First-principles data

[HSE06+D3(BJ)] C₄H₅N₃O₅ (P-1): volume of the unit cell (Z = 2) = 337.0 Å³